Computed values

* tetragonal Ba$_{3}$Nb$_{3}$W$_{2}$O$_{15}$ (P4/m): r2SCAN plasma energy (minimum over polarisation directions) 1.46 eV, principal plasma energy ratio ħω_p,mid/ħω_p,max 0.35, planar-surface α$_{s}$ 53 %, visible light transmission (VLT) at 10 nm film thickness 98 %, Q$_{LSP}$ (−ε′/ε″) at 633 nm 0.00, reflectivity at 633 nm 5 %
* La5S7 (C2/m): r2SCAN plasma energy (minimum over polarisation directions) 0.87 eV, principal plasma energy ratio ħω_p,mid/ħω_p,max 0.50, planar-surface α$_{s}$ 79 %, visible light transmission (VLT) at 10 nm film thickness 85 %, Q$_{LSP}$ (−ε′/ε″) at 633 nm 0.00, reflectivity at 633 nm 17 %
* NaSrS (P4/nmm): r2SCAN plasma energy (minimum over polarisation directions) 1.18 eV, principal plasma energy ratio ħω_p,mid/ħω_p,max 1, planar-surface α$_{s}$ 67 %, visible light transmission (VLT) at 10 nm film thickness 64 %, Q$_{LSP}$ (−ε′/ε″) at 633 nm 0.00, reflectivity at 633 nm 23 %
* NaLa3O4 (Pm-3m): r2SCAN plasma energy (minimum over polarisation directions) 4.80 eV, principal plasma energy ratio ħω_p,mid/ħω_p,max 1, planar-surface α$_{s}$ 41 %, visible light transmission (VLT) at 10 nm film thickness 91 %, Q$_{LSP}$ (−ε′/ε″) at 633 nm 1.84, reflectivity at 633 nm 66 %
* cubic Sc$_{2}$AlO$_{4}$ (Fd$\bar{3}$m): r2SCAN plasma energy (minimum over polarisation directions) 2.28 eV, principal plasma energy ratio ħω_p,mid/ħω_p,max 1, planar-surface α$_{s}$ 70 %, visible light transmission (VLT) at 10 nm film thickness 89 %, Q$_{LSP}$ (−ε′/ε″) at 633 nm 0.00, reflectivity at 633 nm 4 %
* Ca2Nd2O3N (R-3m): r2SCAN plasma energy (minimum over polarisation directions) 0.37 eV, principal plasma energy ratio ħω_p,mid/ħω_p,max 1, planar-surface α$_{s}$ 55 %, visible light transmission (VLT) at 10 nm film thickness 64 %, Q$_{LSP}$ (−ε′/ε″) at 633 nm 0.00, reflectivity at 633 nm 39 %
* orthorhombic LiMg$_{3}$Pd$_{3}$GeSb$_{2}$ (Imm2): r2SCAN+rVV10 plasma energy (minimum over polarisation directions) 4.37 eV, principal plasma energy ratio ħω_p,mid/ħω_p,max 0.96, planar-surface α$_{s}$ 40 %, visible light transmission (VLT) at 10 nm film thickness 76 %, Q$_{LSP}$ (−ε′/ε″) at 633 nm 0.77, reflectivity at 633 nm 45 %
* rhombohedral Ca$_{3}$Sc$_{4}$O$_{8}$ (R$\bar{3}$m): r2SCAN plasma energy (minimum over polarisation directions) 3.53 eV, principal plasma energy ratio ħω_p,mid/ħω_p,max 1, planar-surface α$_{s}$ 52 %, visible light transmission (VLT) at 10 nm film thickness 95 %, Q$_{LSP}$ (−ε′/ε″) at 633 nm 0.55, reflectivity at 633 nm 34 %